Calculated properties

| compound | symmetry | theory | volume of the unit cell [Å³] | number of formula units Z |
|---|---|---|---|---|
| CuPdAgIn | F-43m, no. 216 | PBEsol | 250.7 | 4 |